RuRh2Pt in I-4m2 by r2SCAN meta-GGA -> plasma energy ħω_p 7.59 eV, rms electron group velocity at EF 5.09 ×10⁵ m/s, resistivity–mean free path product (ρλ) 4.71 ×10⁻¹⁶ Ω m², lowest free-carrier plasma energy 6.88 eV, maximum plasma frequency 7.92 eV, resistivity scaling figure of merit ρλ for the best axis 4.40 ×10⁻¹⁶ Ω m²
Ru2Zr in Fd-3m by r2SCAN meta-GGA -> plasma energy ħω_p 2.52 eV, rms electron group velocity at EF 1.79 ×10⁵ m/s, resistivity–mean free path product (ρλ) 15.2 ×10⁻¹⁶ Ω m²
Rh3InGa2 in P4/mmm by r2SCAN meta-GGA -> plasma energy ħω_p 5.18 eV, rms electron group velocity at EF 7.42 ×10⁵ m/s, resistivity–mean free path product (ρλ) 15.0 ×10⁻¹⁶ Ω m², lowest free-carrier plasma energy 5.00 eV, maximum plasma frequency 5.53 eV, resistivity scaling figure of merit ρλ for the best axis 11.8 ×10⁻¹⁶ Ω m²
BaNiGe in C2/m by r2SCAN meta-GGA -> plasma energy ħω_p 2.64 eV, rms electron group velocity at EF 3.43 ×10⁵ m/s, resistivity–mean free path product (ρλ) 26.8 ×10⁻¹⁶ Ω m², lowest free-carrier plasma energy 1.92 eV, maximum plasma frequency 3.25 eV, resistivity scaling figure of merit ρλ for the best axis 19.9 ×10⁻¹⁶ Ω m²
In2Pd2CaBa in P-3m1 by r2SCAN meta-GGA -> plasma energy ħω_p 4.17 eV, rms electron group velocity at EF 5.26 ×10⁵ m/s, resistivity–mean free path product (ρλ) 16.7 ×10⁻¹⁶ Ω m², lowest free-carrier plasma energy 2.60 eV, maximum plasma frequency 4.77 eV, resistivity scaling figure of merit ρλ for the best axis 13.8 ×10⁻¹⁶ Ω m²
AuSc4C2P in P-6m2 by r2SCAN meta-GGA -> plasma energy ħω_p 2.63 eV, rms electron group velocity at EF 4.58 ×10⁵ m/s, resistivity–mean free path product (ρλ) 34.2 ×10⁻¹⁶ Ω m², lowest free-carrier plasma energy 0.48 eV, maximum plasma frequency 3.21 eV, resistivity scaling figure of merit ρλ for the best axis 23.2 ×10⁻¹⁶ Ω m²
Bi2AsSe in R-3m by r2SCAN+rVV10 -> plasma energy ħω_p 7.12 eV, rms electron group velocity at EF 10.7 ×10⁵ m/s, resistivity–mean free path product (ρλ) 11.2 ×10⁻¹⁶ Ω m², lowest free-carrier plasma energy 6.17 eV, maximum plasma frequency 8.70 eV, resistivity scaling figure of merit ρλ for the best axis 7.95 ×10⁻¹⁶ Ω m²
IrLuGe in Pnma by r2SCAN meta-GGA -> plasma energy ħω_p 2.47 eV, rms electron group velocity at EF 3.88 ×10⁵ m/s, resistivity–mean free path product (ρλ) 33.7 ×10⁻¹⁶ Ω m², lowest free-carrier plasma energy 1.93 eV, maximum plasma frequency 2.72 eV, resistivity scaling figure of merit ρλ for the best axis 27.3 ×10⁻¹⁶ Ω m²
BaSrHg4 in P6/mmm by r2SCAN meta-GGA -> plasma energy ħω_p 3.86 eV, rms electron group velocity at EF 4.78 ×10⁵ m/s, resistivity–mean free path product (ρλ) 17.3 ×10⁻¹⁶ Ω m², lowest free-carrier plasma energy 3.30 eV, maximum plasma frequency 4.11 eV, resistivity scaling figure of merit ρλ for the best axis 15.6 ×10⁻¹⁶ Ω m²
Pd2NiCa8 in Cm by r2SCAN meta-GGA -> plasma energy ħω_p 2.50 eV, rms electron group velocity at EF 4.02 ×10⁵ m/s, resistivity–mean free path product (ρλ) 33.4 ×10⁻¹⁶ Ω m², lowest free-carrier plasma energy 2.26 eV, maximum plasma frequency 2.67 eV, resistivity scaling figure of merit ρλ for the best axis 28.2 ×10⁻¹⁶ Ω m²
Ta2FeB2 in P4/mbm by r2SCAN meta-GGA -> plasma energy ħω_p 3.25 eV, rms electron group velocity at EF 3.64 ×10⁵ m/s, resistivity–mean free path product (ρλ) 18.8 ×10⁻¹⁶ Ω m², lowest free-carrier plasma energy 3.23 eV, maximum plasma frequency 3.26 eV, resistivity scaling figure of merit ρλ for the best axis 18.6 ×10⁻¹⁶ Ω m²
Pt2Pd3Ni4 in C2/m by r2SCAN meta-GGA -> plasma energy ħω_p 4.83 eV, rms electron group velocity at EF 3.85 ×10⁵ m/s, resistivity–mean free path product (ρλ) 11.3 ×10⁻¹⁶ Ω m², lowest free-carrier plasma energy 4.49 eV, maximum plasma frequency 5.04 eV, resistivity scaling figure of merit ρλ for the best axis 10.5 ×10⁻¹⁶ Ω m²
VRhSe4 in Cm by r2SCAN+rVV10 -> plasma energy ħω_p 0.95 eV, rms electron group velocity at EF 2.37 ×10⁵ m/s, resistivity–mean free path product (ρλ) 138 ×10⁻¹⁶ Ω m², lowest free-carrier plasma energy 0.74 eV, maximum plasma frequency 1.15 eV, resistivity scaling figure of merit ρλ for the best axis 89.7 ×10⁻¹⁶ Ω m²
Sc2Ca2Ge2O in I4/mmm by r2SCAN meta-GGA -> plasma energy ħω_p 1.44 eV, rms electron group velocity at EF 4.13 ×10⁵ m/s, resistivity–mean free path product (ρλ) 107 ×10⁻¹⁶ Ω m², lowest free-carrier plasma energy 1.09 eV, maximum plasma frequency 1.59 eV, resistivity scaling figure of merit ρλ for the best axis 91.7 ×10⁻¹⁶ Ω m²
Ga3Y2Ge in Pmm2 by r2SCAN meta-GGA -> plasma energy ħω_p 4.05 eV, rms electron group velocity at EF 6.62 ×10⁵ m/s, resistivity–mean free path product (ρλ) 20.8 ×10⁻¹⁶ Ω m², lowest free-carrier plasma energy 3.56 eV, maximum plasma frequency 4.44 eV, resistivity scaling figure of merit ρλ for the best axis 17.7 ×10⁻¹⁶ Ω m²
Ca4Cs3F12 in Im-3m by r2SCAN meta-GGA -> plasma energy ħω_p 0.56 eV, rms electron group velocity at EF 0.48 ×10⁵ m/s, resistivity–mean free path product (ρλ) 80.0 ×10⁻¹⁶ Ω m², degree of spin polarization of the current -100 %
Hf2AlN MAX phase in P63/mmc by r2SCAN meta-GGA -> plasma energy ħω_p 4.37 eV, rms electron group velocity at EF 5.90 ×10⁵ m/s, resistivity–mean free path product (ρλ) 15.7 ×10⁻¹⁶ Ω m², lowest free-carrier plasma energy 3.63 eV, maximum plasma frequency 4.69 eV, resistivity scaling figure of merit ρλ for the best axis 14.4 ×10⁻¹⁶ Ω m²
Sn3ScAg2Te6 in C2/m by r2SCAN+rVV10 -> plasma energy ħω_p 2.39 eV, rms electron group velocity at EF 4.93 ×10⁵ m/s, resistivity–mean free path product (ρλ) 47.6 ×10⁻¹⁶ Ω m², lowest free-carrier plasma energy 2.32 eV, maximum plasma frequency 2.42 eV, resistivity scaling figure of merit ρλ for the best axis 43.7 ×10⁻¹⁶ Ω m²
Ir9FeSc2 in P4/mmm by r2SCAN meta-GGA -> plasma energy ħω_p 4.16 eV, rms electron group velocity at EF 3.40 ×10⁵ m/s, resistivity–mean free path product (ρλ) 11.0 ×10⁻¹⁶ Ω m², lowest free-carrier plasma energy 3.74 eV, maximum plasma frequency 4.36 eV, resistivity scaling figure of merit ρλ for the best axis 9.95 ×10⁻¹⁶ Ω m²
B19 CuNiTi2 in Pmm2 by r2SCAN meta-GGA -> plasma energy ħω_p 3.09 eV, rms electron group velocity at EF 3.12 ×10⁵ m/s, resistivity–mean free path product (ρλ) 17.0 ×10⁻¹⁶ Ω m², lowest free-carrier plasma energy 1.79 eV, maximum plasma frequency 4.70 eV, resistivity scaling figure of merit ρλ for the best axis 7.59 ×10⁻¹⁶ Ω m²
SnPd2Ca2 in C2/c by r2SCAN meta-GGA -> plasma energy ħω_p 3.41 eV, rms electron group velocity at EF 3.96 ×10⁵ m/s, resistivity–mean free path product (ρλ) 18.8 ×10⁻¹⁶ Ω m², lowest free-carrier plasma energy 2.68 eV, maximum plasma frequency 4.46 eV, resistivity scaling figure of merit ρλ for the best axis 12.5 ×10⁻¹⁶ Ω m²
Ni12VTi3 in P4/mmm by r2SCAN meta-GGA -> plasma energy ħω_p 2.44 eV, rms electron group velocity at EF 3.06 ×10⁵ m/s, resistivity–mean free path product (ρλ) 33.8 ×10⁻¹⁶ Ω m², lowest free-carrier plasma energy 2.17 eV, maximum plasma frequency 2.56 eV, resistivity scaling figure of merit ρλ for the best axis 28.3 ×10⁻¹⁶ Ω m²
Ni2Sc7S2 in Imm2 by r2SCAN meta-GGA -> plasma energy ħω_p 2.10 eV, rms electron group velocity at EF 2.12 ×10⁵ m/s, resistivity–mean free path product (ρλ) 25.2 ×10⁻¹⁶ Ω m², lowest free-carrier plasma energy 0.82 eV, maximum plasma frequency 3.34 eV, resistivity scaling figure of merit ρλ for the best axis 10.4 ×10⁻¹⁶ Ω m²
Al2CuZr in R-3m by r2SCAN meta-GGA -> plasma energy ħω_p 3.20 eV, rms electron group velocity at EF 5.07 ×10⁵ m/s, resistivity–mean free path product (ρλ) 26.0 ×10⁻¹⁶ Ω m², lowest free-carrier plasma energy 2.75 eV, maximum plasma frequency 3.40 eV, resistivity scaling figure of merit ρλ for the best axis 23.3 ×10⁻¹⁶ Ω m²